First-principles data

Calculations on the Ge (001)–PdIn interface with r2SCAN with HSE06 band edges (remark: this method failed its lab check) yield an electron injection barrier of 0.64 eV and a hole injection barrier of 0.01 eV.